Task: estimate the r2SCAN result for SrCa2O3 (P-3m1, no. 164).
Answer: lattice thermal conductivity along a at 300 K by the Boltzmann equation in r2SCAN 9.52 W/(m K), lattice thermal conductivity along b at 300 K by the Boltzmann equation in r2SCAN 9.52 W/(m K), lattice thermal conductivity along c at 300 K by the Boltzmann equation in r2SCAN 8.27 W/(m K), free path beyond which half of the heat is carried at 300 K by the Boltzmann equation in r2SCAN 31.7 nm, mean lattice thermal conductivity with one isotope of each element at 300 K by the Boltzmann equation in r2SCAN 9.19 W/(m K) and share of the heat-carrying phonons' scattering that is by four-phonon collisions at 300 K by the Boltzmann equation in r2SCAN 6.5 %

Q: What does r2SCAN+rVV10 give for C22H16Cl4CuS18 (P-1, no. 2)?
A: The field gradient Vzz (Cu) is -6.98 ×10²¹ V/m², the field gradient's asymmetry (Cu) is 0.05, the quadrupole coupling size (Cu) is 37.1 MHz and the highest NQR line (Cu) is 18.6 MHz.